Computed values

Calculations on layered NbLiO₂ with r2SCAN yield a net magnetic moment of 0.00 μB per formula unit.

With rVV10, we obtain for full-Heusler SnMnPd₂ a total spin moment of 4.13 μB per formula unit.

Calculations on cubic GaCoMnV [P4̄3m] with r2SCAN yield a net magnetisation per formula unit of 0.05 μ_B.

Calculations on rhombohedral GaCo₅Fe₄ [R3̄m] with r2SCAN yield a M_tot of 19.97 μB per formula unit.

With r2SCAN, we obtain for rhombohedral Tl₄HgP₂ [R3̄m] a magnetic moment of 0.00 μB/formula unit.

Calculations on rhombohedral LaBa₂Sb₄ [R3̄m] with r2SCAN yield a net magnetic moment of 0.00 μB/formula unit.

Calculations on cubic Fe₅Lu₃O₁₂ [Ia3̄d] with r2SCAN+U yield a net moment per formula unit of 5.0 μB.

With r2SCANh, we obtain for PrSc15Mo8O48 [Fmm2] (remark: 4f moments left out) a total spin moment per formula unit of 0.00 μB.